Simulation summary

MgSn2O5 in Cmcm, orthorhombic, O vacancy (V_O), site (0, 0.05, 0.12), multiplicity 8, Wyckoff letter f
functional: r2SCAN with HSE06 band edges
remark: further charges may be stable
emission FWHM at 300 K for hole capture in charge state +1: 0.70 eV